Simulation summary

Crystal & Space group & System & Method & Remark & Result \\
\hline
SnGe$_{8}$Pb$_{3}$ & #25 & at 0.5 GPa & HLE17 & - & density of states within about 0.4 eV of the Fermi energy 0.143 states/eV per atom \\
CoAl$_{3}$ & #63 & point defect V$_\text{Al}^{0}$ (12-fold site), 24-atom cell & DFT (r2SCAN) & doubtful: the cells may be in different spin or electronic states, so their differences needn't come from the stated change & density of states within about 0.4 eV of the Fermi energy 0.328 states/eV per atom \\
Ni$_{7}$AuSn$_{8}$ & #164 & - & vdW-DF & - & density of states within about 0.4 eV of the Fermi energy 0.547 states/eV per atom \\
Zr4Ti3N7 & P-1 & neutral Ti-on-Zr antisite (site 1 of 2), 28-atom cell & hybrid DFT (HSE06) & - & density of states within about 0.4 eV of the Fermi energy 0.329 states/eV per atom \\
LuCu$_{6}$N$_{8}$ & #225 & - & optB86b-vdW & doubtful: the run may have ended in a false, metastable or unconverged electronic or spin state & density of states within about 0.4 eV of the Fermi energy 0.629 states/eV per atom; largest on-site spin moment 0.000 Bohr magnetons \\
Sr$_{3}$In$_{2}$O$_{4}$Te$_{2}$ & #166 & on the lattice of Sr3Bi2O4Te2 & rVV10 & - & density of states within about 0.4 eV of the Fermi energy 0.336 states/eV per atom \\
YFeSi & #129 & point defect V$_\text{Y}^{0}$, 24-atom cell & WC & - & density of states within about 0.4 eV of the Fermi energy 0.872 states/eV per atom \\
Ti$_{2}$WIn & #123 & point defect V$_\text{W}^{0}$, 32-atom cell & vdW-DF3-opt1 & - & density of states within about 0.4 eV of the Fermi energy 0.748 states/eV per atom \\
Sn$_{5}$HgSe$_{6}$ & #12 & point defect V$_\text{Sn}^{0}$ (site 1 of 3), 36-atom cell & DFT (PBEsol) & - & density of states within about 0.4 eV of the Fermi energy 0.347 states/eV per atom \\
Ti$_{6}$CuRu$_{2}$Zn$_{3}$ & #65 & - & HSEsol & - & density of states within about 0.4 eV of the Fermi energy 0.490 states/eV per atom; maximum phonon frequency at Γ (simulation cell) 304.8 cm-1 \\
monoclinic V$_{6}$C$_{5}$ & #12 & point defect Vac$_\text{C}^{0}$ (site 3 of 3), 33-atom cell & DFT (r2SCAN) & - & density of states within about 0.4 eV of the Fermi energy 0.529 states/eV per atom \\
Cr$_{2}$C & #166 & point defect P$_\text{C}$, 25% P & hybrid DFT (HSE06) & - & density of states within about 0.4 eV of the Fermi energy 0.443 states/eV per atom \\
Sc$_{3}$Ti$_{5}$N$_{8}$ & #166 & +2% uniaxial strain along [1-100] & N12 & - & density of states within about 0.4 eV of the Fermi energy 0.387 states/eV per atom \\
HfNb$_{3}$Co$_{8}$Al$_{4}$ & #221 & - & DFT (r2SCAN) & - & density of states within about 0.4 eV of the Fermi energy 0.318 states/eV per atom; near-E$_{F}$ spin polarization 84.82 %; largest on-site spin moment 1.091 Bohr magnetons \\
FeCu$_{4}$Se$_{4}$ & #121 & - & DFT (PBEsol) & - & density of states within about 0.4 eV of the Fermi energy 0.436 states/eV per atom; near-E$_{F}$ spin polarization 23.09 %; largest on-site spin moment 2.974 Bohr magnetons \\
Sc$_{6}$SnSi$_{2}$Te$_{3}$ & #12 & - & rev-vdW-DF2 & - & density of states within about 0.4 eV of the Fermi energy 0.303 states/eV per atom \\
RuIr & Cm & Au substituting for Ru (site 5 of 5), 1 in 15 & hybrid DFT (HSE06) & - & density of states within about 0.4 eV of the Fermi energy 0.757 states/eV per atom \\
La$_{8}$P$_{4}$Se$_{2}$S & #12 & -2.4% uniaxial strain along [010], other dimensions held & hybrid DFT (HSE06) & - & density of states within about 0.4 eV of the Fermi energy 0.418 states/eV per atom; E$_{strain}$ 8.974 meV/atom; applied uniaxial stress (σ > 0 for tension) -4.359 GPa \\
In$_{4}$NPAs$_{2}$ & #111 & point defect V$_\text{In}^{0}$, 32-atom cell & r2SCAN+D3(BJ)-ATM & - & density of states within about 0.4 eV of the Fermi energy 0.333 states/eV per atom \\
UFe6Ge6 & P6/mmm, no. 191 & - & PBEsol+SOC & - & density of states within about 0.4 eV of the Fermi energy 1.297 states/eV per atom; largest on-site spin moment 1.405 Bohr magnetons; largest magnitude of the atomic orbital moment μ$_{L}$ 0.393 Bohr magnetons \\
NbHfPb2O6 & P4/mmm & P4/mmm-ordered, unlike-pair fraction 67% & DFT (PBEsol) & - & density of states within about 0.4 eV of the Fermi energy 0.397 states/eV per atom; relative energy E$_{rel}$ (reference: Fm-3m ordering) 3.386 meV/atom \\
ScZrPSe & #160 & - & hybrid DFT (HSE06) & - & density of states within about 0.4 eV of the Fermi energy 0.249 states/eV per atom \\
SrPbCuO$_{2}$F$_{2}$ & #63 & - & hybrid DFT (HSE06) & - & density of states within about 0.4 eV of the Fermi energy 0.093 states/eV per atom \\
CaCoAuSiGe & #44 & 1 + 1 superlattice & hybrid DFT (HSE06) & - & density of states within about 0.4 eV of the Fermi energy 0.279 states/eV per atom; near-E$_{F}$ spin polarization -6.40 %; largest on-site spin moment 1.970 Bohr magnetons \\